Computed values

When BiCrI6 in C2 is calculated with LAK (remark: doubtful: it includes the strain energy of another functional's geometry), the formation enthalpy is -0.7 eV atom⁻¹.

We ran BLYP on Pb3Au2Zn2P4 in P-3m1 (remark: doubtful: it includes the strain energy of another functional's geometry) and found that its formation enthalpy is 0.0 eV atom⁻¹.